{"formula": "H2LiPSe2", "sg": "C2/m", "xc": "r²SCAN+rVV10", "electron effective mass m* [mₑ]": 0.49}
{"formula": "ordered Sn0.125Ge0.875Te", "sg": "R3m", "xc": "r²SCAN+rVV10", "incompressibility [GPa]": 36}
{"formula": "ordered W0.25Mo0.75", "sg": "R-3m", "xc": "r2SCAN", "W-projected ⟨ωph⟩ [1/cm]": 150, "Mo-projected ⟨ωph⟩ [1/cm]": 200}
{"formula": "Ni6SbSc12", "sg": "Im-3", "xc": "r2SCAN", "crystallographic density Dx [g/cm^3]": 4.59}
{"formula": "MnF2(100) (P4_2/mnm) with a BiVO4(110) (C2/c) overlayer", "xc": "r²SCAN+rVV10 with HSE06 band edges", "VBO (film − the substrate) [eV]": -0.0128, "CBO (film − the substrate) [eV]": -1.69}
{"formula": "CrS6V2", "sg": "P2/c", "xc": "r²SCAN+rVV10", "electron eff. mass (23° off the (100) normal) [mₑ]": 0.97, "effective mass of electrons along the crystallographic b axis [mₑ]": 1.9, "electron effective mass at 2° from [10−1] [mₑ]": 3.4}
{"formula": "Sm2Fe17H3", "sg": "R-3m", "xc": "r2SCAN", "EFG tensor eigenvalue Vzz for H [×10²¹ V/m²]": 0.44, "EFG asymmetry parameter η at the H site": 0.37, "absolute value of the nuclear quadrupole coupling constant of hydrogen [MHz]": 0.031, "max. NQR freq. (H) [MHz]": 0.026}
{"formula": "ordered Rb1.5K0.5AuAs", "sg": "Pm", "xc": "r²SCAN+rVV10", "n(As 4s) per atom summed over filled states": 1.8, "occupied As 4s band center relative to the valence band maximum [eV]": -9.96, "n(As 4p) per atom summed over filled states": 4.4, "occupied As 4p band center relative to the valence band maximum [eV]": -1.61}